Simulation summary

r2SCAN gives hexagonal YbMg2B6 (P6/mmm) a total magnetic moment of 0.21 μB per formula unit. r2SCAN gives rhombohedral Rb2U3RuO12 (R-3m) a magnetic moment of 0.00 μB/formula unit. HSE06 predicts that tetragonal Ag16BiGa7B8S32 (I-4) has a total spin moment of 0.00 μB/formula unit. optB88-vdW gives tetragonal MgCu2VTe4 (I-42m) (remark: another spin order may be lower) a magnetic moment of 1.00 μB per formula unit. r2SCAN gives hexagonal Na2InO2F (P63/mmc) a magnetic moment of 0.00 μB per formula unit. r2SCAN+rVV10 gives α-GaPO4 a total spin moment of 0.00 μB per formula unit. r2SCAN predicts that tetragonal Mn2NBr (I-42d) has a net moment per formula unit of 0.00 μB. HISS gives Cr4AgZnSe8 (F-43m) a magnetic moment per formula unit of 11.13 μB. PBE predicts that LaN (Cmcm) has a magnetic moment of 0.00 μB per formula unit. HSE06 predicts that cubic Li3TaO4 (I-43m) has a total spin moment per formula unit of 0.00 μB. vdW-DF3-opt2 gives trigonal Sn4SbTe7 (P-3m1) a net magnetic moment of 0.00 μB per formula unit. PBEsol gives tetragonal CoPt2Pd (P4/mmm) a magnetic moment of 2.94 μB per formula unit. HSE06 predicts that MnGe2O5 (Pnma) has a magnetic moment per formula unit of 0.00 μB. r2SCAN predicts that orthorhombic InTaO4 (P21212) has a total magnetic moment per formula unit of 0.00 μ_B. r2SCAN gives orthorhombic Fe8Ir3Al (Imm2) a net magnetic moment of 24.7 μB/formula unit. PBEsol gives tetragonal Fe4Co (I4/mmm) a total spin moment of 11.45 μB/formula unit. PBE+U gives orthorhombic CuMnPO4 (Cmcm) a total spin moment per formula unit of 0.00 μB. r2SCAN+rVV10 predicts that hexagonal MoVTe4 (P-6m2) has a magnetic moment of 1.00 μB/formula unit. r2SCAN gives tetragonal VMnPt4Al2 (P4mm) a total spin moment of 0.00 μB per formula unit. r2SCAN+rVV10 gives tetragonal Ti2CuHg2 (I4/mmm) a magnetic moment per formula unit of 2.39 μB. r2SCAN+U gives monoclinic V2OF5 (C2) a net moment of 3.00 μB/formula unit. r2SCAN gives rhombohedral EuTh2As2 (R-3m) (remark: the magnetic order is undecided) a total magnetic moment of 0.00 μB/formula unit. r2SCAN gives FeRh5Ga4 (P4/mmm) a total magnetic moment of 0.00 μB per formula unit. HISS predicts that tetragonal U2PdC2 (I4/mmm) has a total spin moment of 3.97 μB per formula unit.